DFT results

With r2SCAN+rVV10, we obtain for Cs2KBiCl6 (P21/c) a ΔHf of -1.95 eV per atom.
Calculations on TlIBrF (P2₁/m) with rev-vdW-DF2 yield a ΔHf of -0.91 eV per atom.
Calculations on VMnNi6 (Fm-3m) with r2SCAN+rVV10 yield a ΔHf of -0.17 eV per atom.
Calculations on InBNP (R3m) with GGA-PBEsol yield a ΔHf of -0.23 eV per atom.
Calculations on U₂Nb (P6/mmm) with r²SCAN yield a ΔHf of 0.01 eV per atom.
With HSE, we obtain for Cu₄TiTe₄ (P-43m) a ΔHf of -0.43 eV per atom.
Calculations on LiCuFe₄O₈ (R3m) with r²SCAN yield a ΔHf of -1.52 eV per atom.
Calculations on CsZnAlF₆ (Imma) with r²SCAN yield a ΔHf of -3.34 eV per atom.
With r²SCAN, we obtain for MgHg₂ (Pnma) a ΔHf of -0.12 eV per atom. As measured, MgHg2 (I4/mmm) has a formation enthalpy of -60.5 kJ/mol (298 K, Knudsen effusion mass spectrometry).
With r²SCAN, we obtain for NaLu₂TaO₄F₄ (I-4) a ΔHf of -3.70 eV per atom.
Calculations on NiTe (R-3m) with r2SCAN+rVV10 yield a ΔHf of -0.14 eV per atom. Experimentally, NiTe (NiAs type, P63/mmc) has a formation enthalpy of -8.52 kcal/mol (298 K).
Calculations on ordered Si₀.₅Ge₀.₅ (P-6m2) with BLYP yield a ΔHf of 0.05 eV per atom.
Calculations on Hg₂GeTe₃ (Cmc2₁) with vdW-DF-cx yield a ΔHf of -0.02 eV per atom.
With r²SCAN, we obtain for Ba₂CaMoO₆ (I4/m) a ΔHf of -2.95 eV per atom.
Calculations on SrZnSi₂N₄ (P2₁) with r²SCAN yield a ΔHf of -1.10 eV per atom.
Calculations on KAlH₄ (Cmcm) with r²SCAN yield a ΔHf of -0.23 eV per atom. When KAlH4 (Pnma) is measured, the formation enthalpy is -183.7 kJ/mol (single crystal, 298 K).
With r²SCAN, we obtain for MnNiBe₂ (Fm-3m) a ΔHf of -0.30 eV per atom.
Calculations on Ag3Fe(CN)6 (P-31m) with r²SCAN yield a ΔHf of 0.41 eV per atom.
Calculations on RbN₃ (P4/mmm) with r2SCAN+rVV10 yield a ΔHf of -0.22 eV per atom. Experiment gives RbN3 (I4/mcm) a formation enthalpy of -0.42 kJ/mol (298 K).
With r2SCAN+rVV10, we obtain for Y2Te3 (C2/m) a ΔHf of -1.62 eV per atom.
Calculations on 1T-TiSe2 (P-3m1) with rev-vdW-DF2 yield a ΔHf of -1.15 eV per atom.
Calculations on chalcopyrite NaPN2 (I-42d) with r2SCANh yield a ΔHf of -0.82 eV per atom.
Calculations on AlBO₃ (Imm2) with r²SCAN yield a ΔHf of -2.78 eV per atom.
With r2SCAN+rVV10, we obtain for CuGeP2 (P-4m2) a ΔHf of -0.10 eV per atom.
With GGA-PBEsol, we obtain for B₃N₂As (I-4m2) a ΔHf of -0.33 eV per atom.
Calculations on Cs₂CaPbH₆ (P4/mmm) with r²SCAN yield a ΔHf of -0.23 eV per atom.
With GGA-PBE, we obtain for Rb₃TaSe₄ (P-42₁c) a ΔHf of -1.14 eV per atom.
Calculations on YLuAl₂O₆ (R3) with GGA-PBEsol yield a ΔHf of -3.23 eV per atom.
With r²SCAN, we obtain for BiSnI₂ (R-3m) a ΔHf of -0.38 eV per atom.
Calculations on NaHTeO₃ (P-1) with HSE yield a ΔHf of -1.20 eV per atom.
Calculations on K₂TeI₄ (P4/mmm) with r²SCAN yield a ΔHf of -1.01 eV per atom.
Calculations on EuNi₂Ge₂ (I4/mmm) with r²SCAN yield a ΔHf of -0.60 eV per atom.